| Formula | Symmetry | Method | Remark | Result |
|---|---|---|---|---|
| FrAuCl₃ | I4/mmm | r2SCAN+rVV10 | - | cell volume per atom 29.7 Å³/atom |
| Tb₂Ni₅C₃ | P4/mbm | r²SCAN | - | N(EF) 0.28 per eV per atom |
| antiperovskite copper palladium nitride | - | OFR2 | - | ΔHf 0.03 eV atom⁻¹ |
| 2D heterostructure WSi₂N₄/MgPSe₃ | - | r2SCAN+rVV10 with HSE06 band edges | this method failed a lab check: barrier for holes | VBO (MgPSe₃ relative to WSi₂N₄) -0.855 eV |
| Na₃Mg₂NpSe₆ | C2/m | r²SCAN | - | magnetic moment per atom 0.00 μB per atom |
| Pd2InS3 | P-3m1 | r2SCAN+SOC | - | density of states within about 0.4 eV of the Fermi energy 0.426 states/eV per atom |
| non-crystalline SiN₀.₅₃₈ (density 2.403 g/cm³) | - | r²SCAN | a learned potential made the glass | static dielectric constant ε0 12.304 |
| HgCrF5 | C2/c | r2SCAN+U | - | separation of the two highest valence bands in the VBM spin channel 0.06 eV |
| NaSr₂CmTi₄O₁₂ | P4̄2m | r²SCAN | - | NV (300 K) 1.8e+20 cm^-3; separation of the two highest valence bands in the VBM spin channel 0.00 eV; energy separation between the spin-up and spin-down valence-band maxima 0.08 eV |
| K₆CoS₄ | P6₃mc | r2SCAN+rVV10 | - | largest sphere-integrated spin magnetic moment 2.40 Bohr magnetons; average spin splitting within 1 eV below the valence band maximum 0.001 eV; mean spin-splitting energy over the first 1 eV of the unoccupied bands 0.001 eV; ΔE (lowest non-altermagnetic order minus lowest altermagnetic order) 0.1 meV per magnetic atom |
| Cs₃Ce₃MnS₈ | R3̄m | r2SCAN+rVV10 | - | centroid of the occupied Mn 3d PDOS (EF = 0) -2.83 eV; number of 3p electrons per sulfur atom in filled states 4.8; centroid of the occupied S 3p PDOS (EF = 0) -2.42 eV |
| GdCuPb | P63mc | r²SCAN | - | number of 6s electrons per lead atom in filled states 1.5; centroid of the occupied Pb 6s PDOS (EF = 0) -9.31 eV; number of 6p electrons per lead atom in filled states 3.2; centroid of the occupied Pb 6p PDOS (EF = 0) -2.51 eV |